Computed values

Compound & Space group & System & Functional & Remark & Result \\
\hline
AuSn(10-10)/tetragonal BaTiO3(100) & - & - & r²SCAN+rVV10 & - & shortest distance across 2.13 Å; interface dipole 0.09 eV \\
rutile NbO2 & P42/mnm & O 1s core-level photoemission, reference: IrO2, in space group 136 & DFT (r2SCAN) & - & binding energy from the Fermi level 530.44 eV; binding energy shift 0.44 eV; initial state part of the shift -0.09 eV; screening part of the shift 0.53 eV \\
trigonal Y2ScN3 & P-3m1 & - & DFT (r2SCAN) & - & mean longitudinal polar phonon 71 meV \\
orthorhombic Ga3AlPAs3 & Amm2 & - & DFT (r2SCAN) & - & lowest optical phonon at the zone centre (negative if imaginary) 65.60 cm⁻¹; mean lattice thermal conductivity at 300 K 39.08 W/(m K); mean lattice thermal conductivity at 300 K with a single isotope of each element 39.95 W/(m K) \\
orthorhombic AsS & Pbcn & H_i, growth conditions most conducive to defect formation & r²SCAN+rVV10 with HSE06 band edges & - & formation energy with Fermi level in mid gap 1.27 eV \\
Fe4OF7 & Cmc21 & - & r²SCAN+U & - & Curie Weiss temperature -381 K; magnon bandwidth 51 meV \\
monoclinic Sr2BiAlO6 & P21/c & - & DFT (r2SCAN) & - & bulk over shear modulus 2.00; longitudinal sound speed 6.16 km/s; transverse sound speed 3.37 km/s; mean sound speed 3.76 km/s; Debye temperature 482 K; minimum lattice thermal conductivity 1.3 W/(m K) \\
MgSO4 & Pnma & O vacancy, site 8d at 0.12 0.07 0.34 & DD-RSH-CAM & further charges may be stable & transition level above valence band (+2/0) 4.11 eV; transition level below conduction band (+2/0) 6.73 eV \\